First-principles data

Within r2SCAN, CaAl2Te4 in No. 82 is found to have a net magnetic moment μ of 0.00 μB per atom.
Within PBE0, BaSiO3 in P21 is found to have a net magnetic moment μ of 0.00 μB per atom.
Within r2SCAN, HoAu in No. 63 (remark: 4f moments left out) is found to have a net magnetic moment μ of 0.00 μB per atom.
Within r2SCAN+rVV10, YIr in No. 63 is found to have a net magnetic moment μ of 0.00 μB per atom.
Within PBE, sulvanite Cu3VS4 in P-43m is found to have a net magnetic moment μ of 0.00 μB per atom.
Within r2SCAN, Ce2Pt in No. 62 is found to have a net magnetic moment μ of 0.78 μB per atom.
Within HSEsol, AgS in Cmce is found to have a net magnetic moment μ of 0.00 μB per atom.
WPdP8 in No. 163 was studied in r2SCAN, where its net magnetic moment μ equals 0.00 μB per atom.
Within PBE, Li7N2F in C2/c is found to have a net magnetic moment μ of 0.00 μB per atom.
Li6TlSb in No. 166 was studied in r2SCAN, where its net magnetic moment μ equals 0.00 μB per atom.
Within PBE+U, Cs2MnPdCl6 in I4/mmm is found to have a net magnetic moment μ of 0.00 μB per atom.
K2MgFeF6 in Immm was studied in r2SCAN+U (remark: the magnetic order is undecided), where its net magnetic moment μ equals 0.00 μB per atom.